r²SCAN+U predicts that GdYb2VO6 [C2/m] has a field gradient Vzz (Gd) of -16.6 ×10²¹ V/m², a field gradient's asymmetry (Gd) of 0.93, a quadrupole coupling size (Gd) of 508 MHz, a highest NQR line (Gd) of 288 MHz, a field gradient Vzz (V) of 9.15 ×10²¹ V/m² and a field gradient's asymmetry (V) of 0.09. r2SCAN predicts that Na2Pb(BO3)2 [R-3] has a field gradient Vzz (Na) of -0.089 ×10²¹ V/m², a field gradient's asymmetry (Na) of 0.00, a quadrupole coupling size (Na) of 0.223 MHz, a highest NQR line (Na) of 0.111 MHz, a field gradient Vzz (Pb) of -5.31 ×10²¹ V/m² and a field gradient's asymmetry (Pb) of 0.00.